DFT results

Compound, Space group, Theory, Result
MgZn₂O₃, "P-3m1, #164", MACE-MPA-0 (machine-learned potential), cell volume V (12 atoms) 120.3 Å³
TaMnPt2Sn2, I-42d, PBE, cell volume V 493.2 Å³; number of atoms in the cell 24
Cu2Te, C2/m, r²SCAN+rVV10, cell volume V (Z = 4) 225.1 Å³
Rb₂Cr₂Te₂S, "P2/m, #10", r²SCAN+rVV10, cell volume V (Z = 2) 410.8 Å³
tetragonal tin monoxide, -, PBE+D3(BJ), cell volume V 69.90 Å³; number of formula units Z 2
CdPd₂F₆, "Pmn2₁, #31", r2SCAN, cell volume V (Z = 2) 262.8 Å³
Fr2GeAs2, Ibam, PBEsol, cell volume V 746.1 Å³; number of atoms in the cell 20
Mg₂ZnO₃, "P-3m1, #164", PBEsol, cell volume V 56.83 Å³; number of formula units Z 1